DFT results

compound	symmetry	method	remark	result	measured
CaMo₂O₄	Cm, monoclinic	r²SCAN+U	-	E_above_hull 66 meV per atom; density 5.51 g/cm3	-
BeThN₂	Cmcm, orthorhombic	r2SCAN	-	E_above_hull 21 meV per atom; cohesive energy (E_coh) 6.39 eV/atom; density 9.47 g/cm3; formation energy per atom including spin-orbit coupling -1.559 eV/atom	BeThN2 (hexagonal): density 9.464 g/cm³ (X-ray density)
Na₂CuRhF₈	C2/m, monoclinic	r²SCAN+U	-	E_above_hull 24 meV per atom; density 3.82 g/cm3	-
C₁₄H₁₈N₂O₄S	P-1, triclinic	r²SCAN+rVV10	-	E_above_hull 224 meV per atom; cohesive energy (E_coh) 4.69 eV/atom; density 1.52 g/cm3	-
LaGaTeO6	P-31c	r2SCAN	-	E_above_hull 0.0 meV per atom; cohesive energy (E_coh) 5.14 eV/atom; density 5.96 g/cm3; formation energy per atom including spin-orbit coupling -2.232 eV/atom	-
ordered Sn₀.₂₅Ge₀.₇₅O₂	Immm, orthorhombic	r2SCAN	-	E_above_hull 42 meV per atom; cohesive energy (E_coh) 4.92 eV/atom; density 6.42 g/cm3; formation energy per atom including spin-orbit coupling -1.786 eV/atom	-
CsCeSiSe₄	P2₁2₁2₁, orthorhombic	r²SCAN+rVV10	-	E_above_hull 0.0 meV per atom; cohesive energy (E_coh) 4.45 eV/atom; density 4.73 g/cm3	CsCeSiSe4 (phase not stated): density 4.727 g/cm³ (single crystal, orthorhombic, calculated from X-ray cell)
AgTe2Cl	P21/c	r²SCAN+rVV10	-	E_above_hull 0.0 meV per atom; cohesive energy (E_coh) 2.71 eV/atom; density 5.66 g/cm3; formation energy per atom including spin-orbit coupling -0.340 eV/atom	-
C₁₂H₁₄N₂O₃	P-1, triclinic	r²SCAN+rVV10	-	E_above_hull 289 meV per atom; cohesive energy (E_coh) 4.76 eV/atom; density 1.49 g/cm3	-
ordered Rb₀.₅K₀.₅Cl	R-3m, rhombohedral	r²SCAN+rVV10	-	E_above_hull 5 meV per atom; cohesive energy (E_coh) 3.37 eV/atom; density 2.49 g/cm3	Rb0.5K0.5Cl (alloy, rock salt, Fm-3m): density 2.434 g/cm³ (300 K, X-ray density)
scheelite-type TbCrO₄	-	r²SCAN+U	4f levels left out	E_above_hull 10 meV per atom; density 6.43 g/cm3; net moment of the non-4f electrons 0.00 μB per formula unit	-
K2TbScTe4	P2/m	r²SCAN+rVV10	4f levels left out	E_above_hull 9 meV per atom; density 4.90 g/cm3; formation energy per atom including spin-orbit coupling -1.552 eV/atom	-
RaGa(BO₃)F₂	P6₃/m, hexagonal	r2SCAN	-	E_above_hull 0.0 meV per atom; cohesive energy (E_coh) 5.63 eV/atom; density 6.23 g/cm3; formation energy per atom including spin-orbit coupling -3.028 eV/atom	-
RbK2RhH6	Fm-3m	r2SCAN	-	E_above_hull 18 meV per atom; cohesive energy (E_coh) 2.58 eV/atom; density 2.94 g/cm3	-
Rb₂CoRh₂S₄	Fmmm, orthorhombic	r2SCAN	-	E_above_hull 0.0 meV per atom; cohesive energy (E_coh) 4.06 eV/atom; density 4.44 g/cm3	-
Ag5MgCl12	C2/m	r²SCAN+rVV10	-	E_above_hull 46 meV per atom; cohesive energy (E_coh) 2.66 eV/atom; density 3.94 g/cm3	-